| formula | symmetry | functional | volume of the conventional unit cell [Å³] | number of atoms in the cell |
|---|---|---|---|---|
| La2Mg5Si3 | P4mm | r²SCAN | 227.3 | 10 |